With revPBE+D3(BJ), we obtain for wurtzite BAs (space group P63mc) a harmonic mean of the directional hole effective masses of 0.300 m_e.

Calculations on LiISe₃ (space group No. 173) with DFT-PBEsol yield a harmonic mean of the directional hole effective masses of 1.582 m_e, a shear modulus (VRH average) of 2.91 GPa, an E_Hill of 7.53 GPa, a C11 of 11.71 GPa and a C12 of 6.32 GPa.